{"formula": "As1 La2 O2", "sg": "I4/mmm", "xc": "r²SCAN", "occupation n_4p per As atom": 3.8, "arsenic 4p band centre (filled states only, Fermi level at zero) [eV]": -1.05, "occupation n_2p per O atom": 4.6, "oxygen 2p band centre (filled states only, Fermi level at zero) [eV]": -3.39}
{"formula": "C14H8I2N4", "sg": "P2_1/c", "xc": "r²SCAN+rVV10", "occupation n_2p per C atom": 2.6, "band center ε_2p − E_VBM of occupied C states [eV]": -4.93, "occupation n_1s per H atom": 0.7, "band center ε_1s − E_VBM of occupied H states [eV]": -6.39, "occupation n_2p per N atom": 3.5, "band center ε_2p − E_VBM of occupied N states [eV]": -3.97}
{"formula": "Nb12 Sb3 Sn1", "sg": "Pmmm", "xc": "r²SCAN", "occupation n_4d per Nb atom": 4.4, "niobium 4d band centre (filled states only, Fermi level at zero) [eV]": -1.78, "occupation n_5s per Sn atom": 1.2, "tin 5s band centre (filled states only, Fermi level at zero) [eV]": -8.30, "occupation n_5p per Sn atom": 2.9, "tin 5p band centre (filled states only, Fermi level at zero) [eV]": -3.04}
{"formula": "Cd1 Cl6 K2 Sn1", "sg": "R3", "xc": "r²SCAN+rVV10", "occupation n_3p per K atom": 6.0, "band center ε_3p − E_VBM of occupied K states [eV]": -12.77, "occupation n_4d per Cd atom": 10, "band center ε_4d − E_VBM of occupied Cd states [eV]": -7.85, "occupation n_5s per Sn atom": 1.9, "band center ε_5s − E_VBM of occupied Sn states [eV]": -4.55}
{"formula": "As2 Eu1 Hf1 O8", "sg": "C2", "xc": "r²SCAN", "occupation n_4s per As atom": 0.5, "band center ε_4s − E_VBM of occupied As states [eV]": -12.64, "occupation n_4p per As atom": 1.1, "band center ε_4p − E_VBM of occupied As states [eV]": -8.99, "occupation n_2p per O atom": 4.7, "band center ε_2p − E_VBM of occupied O states [eV]": -6.51}
{"formula": "Ba2 O6 Rh1 Ti1", "sg": "Fm-3m", "xc": "r²SCAN", "occupation n_2p per O atom": 5.1, "oxygen 2p band centre (filled states only, Fermi level at zero) [eV]": -3.04}
{"formula": "Ag1 Ca1 Ga2", "sg": "Cmcm", "xc": "r²SCAN", "occupation n_4d per Ag atom": 9.7, "silver 4d band centre (filled states only, Fermi level at zero) [eV]": -5.28, "occupation n_4s per Ga atom": 1.3, "gallium 4s band centre (filled states only, Fermi level at zero) [eV]": -6.35, "occupation n_4p per Ga atom": 2.6, "gallium 4p band centre (filled states only, Fermi level at zero) [eV]": -2.63}
{"formula": "B2 Ge1 Ir5 Mg2", "sg": "P4/mbm", "xc": "r²SCAN", "occupation n_2p per B atom": 2.6, "boron 2p band centre (filled states only, Fermi level at zero) [eV]": -5.64}
{"formula": "Al2 Ge2 Yb1", "sg": "P-3m1", "xc": "r²SCAN", "occupation n_5d per Yb atom": 1.8, "ytterbium 5d band centre (filled states only, Fermi level at zero) [eV]": -4.21, "occupation n_4f per Yb atom": 13.8, "ytterbium 4f band centre (filled states only, Fermi level at zero) [eV]": -0.27, "occupation n_3p per Al atom": 1.8, "aluminum 3p band centre (filled states only, Fermi level at zero) [eV]": -4.83}
{"formula": "In4 Pd1 Pt1 Y2", "sg": "Amm2", "xc": "r²SCAN", "occupation n_4d per Y atom": 2.0, "yttrium 4d band centre (filled states only, Fermi level at zero) [eV]": -2.31, "occupation n_4d per Pd atom": 9.3, "palladium 4d band centre (filled states only, Fermi level at zero) [eV]": -3.40, "occupation n_5d per Pt atom": 9.0, "platinum 5d band centre (filled states only, Fermi level at zero) [eV]": -3.47}
{"formula": "Hf1 Ni1 P1 Zr1", "sg": "P2_1/m", "xc": "r²SCAN", "occupation n_3p per P atom": 3.8, "phosphorus 3p band centre (filled states only, Fermi level at zero) [eV]": -4.49}
{"formula": "At6 Pb2 Sn1", "sg": "C2/m", "xc": "r²SCAN+rVV10", "occupation n_6s per Pb atom": 2.0, "band center ε_6s − E_VBM of occupied Pb states [eV]": -7.67, "occupation n_6p per Pb atom": 1.7, "band center ε_6p − E_VBM of occupied Pb states [eV]": -3.04, "occupation n_5s per Sn atom": 2.0, "band center ε_5s − E_VBM of occupied Sn states [eV]": -5.74}
{"formula": "La2 Np1 Rb3 Se6", "sg": "C2/m", "xc": "r²SCAN+rVV10", "occupation n_4p per Rb atom": 6.0, "band center ε_4p − E_VBM of occupied Rb states [eV]": -11.30, "occupation n_5d per La atom": 1.7, "occupation n_4f per La atom": 0.2, "band center ε_4f − E_VBM of occupied La states [eV]": -1.78, "occupation n_6d per Np atom": 1.9}
{"formula": "O6 Pb1 Ra1 Te1", "sg": "P312", "xc": "r²SCAN", "occupation n_5p per Te atom": 1.2, "band center ε_5p − E_VBM of occupied Te states [eV]": -4.57, "occupation n_2p per O atom": 5.0, "band center ε_2p − E_VBM of occupied O states [eV]": -1.84}
{"formula": "Zr2NiN", "sg": "Cmcm", "xc": "r²SCAN", "occupation n_4d per Zr atom": 2.8, "zirconium 4d band centre (filled states only, Fermi level at zero) [eV]": -3.03, "occupation n_3d per Ni atom": 8.8, "nickel 3d band centre (filled states only, Fermi level at zero) [eV]": -2.55, "occupation n_2p per N atom": 4.1, "nitrogen 2p band centre (filled states only, Fermi level at zero) [eV]": -5.02}
{"formula": "Rb3Ce3NpS8", "sg": "R-3m", "xc": "r²SCAN+rVV10", "occupation n_5f per Np atom": 3.9, "band center ε_5f − E_VBM of occupied Np states [eV]": -1.76, "occupation n_3p per S atom": 4.7, "band center ε_3p − E_VBM of occupied S states [eV]": -3.01}
{"formula": "Ba1 Ca5 Sr7", "sg": "Imm2", "xc": "r²SCAN", "occupation n_5p per Ba atom": 6.0, "barium 5p band centre (filled states only, Fermi level at zero) [eV]": -15.09}
{"formula": "Ti5Nb5Si6", "sg": "Amm2", "xc": "r²SCAN", "occupation n_3d per Ti atom": 3.0, "titanium 3d band centre (filled states only, Fermi level at zero) [eV]": -1.78, "occupation n_4d per Nb atom": 4.3, "niobium 4d band centre (filled states only, Fermi level at zero) [eV]": -2.25, "occupation n_3p per Si atom": 3.0, "silicon 3p band centre (filled states only, Fermi level at zero) [eV]": -3.31}
{"formula": "Ac2AlRhO6", "sg": "Fm-3m", "xc": "r²SCAN", "occupation n_5f per Ac atom": 0.4, "band center ε_5f − E_VBM of occupied Ac states [eV]": -3.63, "occupation n_2p per O atom": 4.9, "band center ε_2p − E_VBM of occupied O states [eV]": -3.69}
{"formula": "Au4 Ba2 Sb1 Sn3", "sg": "P-4m2", "xc": "r²SCAN", "occupation n_5p per Ba atom": 6.0, "barium 5p band centre (filled states only, Fermi level at zero) [eV]": -13.74, "occupation n_5d per Au atom": 9.7, "gold 5d band centre (filled states only, Fermi level at zero) [eV]": -4.80, "occupation n_5s per Sn atom": 1.7, "tin 5s band centre (filled states only, Fermi level at zero) [eV]": -7.26}
{"formula": "Ir1 Ni3 Sc2 Si4", "sg": "P-4m2", "xc": "r²SCAN", "occupation n_3d per Sc atom": 1.9, "scandium 3d band centre (filled states only, Fermi level at zero) [eV]": -2.41, "occupation n_3d per Ni atom": 8.9, "nickel 3d band centre (filled states only, Fermi level at zero) [eV]": -2.78, "occupation n_5d per Ir atom": 8.1, "iridium 5d band centre (filled states only, Fermi level at zero) [eV]": -3.90}
{"formula": "Li1 O7 P2 Sc1", "sg": "P2_1", "xc": "r²SCAN", "occupation n_3d per Sc atom": 1.1, "band center ε_3d − E_VBM of occupied Sc states [eV]": -3.31, "occupation n_3p per P atom": 1.1, "band center ε_3p − E_VBM of occupied P states [eV]": -5.07, "occupation n_2p per O atom": 5.0, "band center ε_2p − E_VBM of occupied O states [eV]": -2.68}
{"formula": "Lu2 Mn12 P7", "sg": "P-6", "xc": "r²SCAN", "occupation n_5d per Lu atom": 2.5, "occupation n_4f per Lu atom": 14, "lutetium 4f band centre (filled states only, Fermi level at zero) [eV]": -4.94, "occupation n_3d per Mn atom": 5.8, "manganese 3d band centre (filled states only, Fermi level at zero) [eV]": -2.72, "occupation n_3p per P atom": 4.0}
{"formula": "Sc2InAlC", "sg": "P4/mmm", "xc": "r²SCAN", "occupation n_3p per Al atom": 1.9, "occupation n_2p per C atom": 3.6, "carbon 2p band centre (filled states only, Fermi level at zero) [eV]": -3.51}
{"formula": "C2H4O2N2", "sg": "P2_1/c", "xc": "r²SCAN+rVV10", "occupation n_2p per N atom": 3.7, "band center ε_2p − E_VBM of occupied N states [eV]": -6.58}
{"formula": "As2 Cd1", "sg": "Pna2_1", "xc": "r²SCAN+rVV10", "occupation n_4d per Cd atom": 10, "band center ε_4d − E_VBM of occupied Cd states [eV]": -8.33, "occupation n_4s per As atom": 1.7, "band center ε_4s − E_VBM of occupied As states [eV]": -10.65, "occupation n_4p per As atom": 3.7, "band center ε_4p − E_VBM of occupied As states [eV]": -2.72}
{"formula": "Ag5 Ga2 Sn1", "sg": "Immm", "xc": "r²SCAN", "occupation n_4d per Ag atom": 9.8, "silver 4d band centre (filled states only, Fermi level at zero) [eV]": -5.15, "occupation n_4s per Ga atom": 1.4, "gallium 4s band centre (filled states only, Fermi level at zero) [eV]": -6.23, "occupation n_4p per Ga atom": 2.3, "gallium 4p band centre (filled states only, Fermi level at zero) [eV]": -3.76}
{"formula": "Ag2 F8 In1 Na1", "sg": "I422", "xc": "r²SCAN", "occupation n_4d per Ag atom": 9.3, "band center ε_4d − E_VBM of occupied Ag states [eV]": -2.20, "occupation n_5s per In atom": 0.4, "band center ε_5s − E_VBM of occupied In states [eV]": -5.73, "occupation n_5p per In atom": 0.5, "band center ε_5p − E_VBM of occupied In states [eV]": -4.12}
{"formula": "Ga2 Hf1 Pt2", "sg": "Pmmn", "xc": "r²SCAN", "occupation n_5d per Hf atom": 2.9, "hafnium 5d band centre (filled states only, Fermi level at zero) [eV]": -3.35, "occupation n_5d per Pt atom": 8.9, "platinum 5d band centre (filled states only, Fermi level at zero) [eV]": -4.12, "occupation n_4s per Ga atom": 1.1, "gallium 4s band centre (filled states only, Fermi level at zero) [eV]": -6.96}
{"formula": "C3 Cr4 P3 V2", "sg": "C2/c", "xc": "r²SCAN", "occupation n_3p per P atom": 3.6, "phosphorus 3p band centre (filled states only, Fermi level at zero) [eV]": -4.40}
{"formula": "As2 La6 Sb3 Se1", "sg": "C2/m", "xc": "r²SCAN+rVV10", "occupation n_5d per La atom": 2.0, "occupation n_4f per La atom": 0.2, "lanthanum 4f band centre (filled states only, Fermi level at zero) [eV]": -1.84, "occupation n_5s per Sb atom": 1.5, "antimony 5s band centre (filled states only, Fermi level at zero) [eV]": -8.90, "occupation n_5p per Sb atom": 3.7}
{"formula": "Ca3 N8 Ta3 Ti1", "sg": "R-3m", "xc": "r²SCAN", "occupation n_3d per Ti atom": 2.2, "titanium 3d band centre (filled states only, Fermi level at zero) [eV]": -4.25, "occupation n_5d per Ta atom": 2.7, "tantalum 5d band centre (filled states only, Fermi level at zero) [eV]": -5.03, "occupation n_2p per N atom": 4.3, "nitrogen 2p band centre (filled states only, Fermi level at zero) [eV]": -4.15}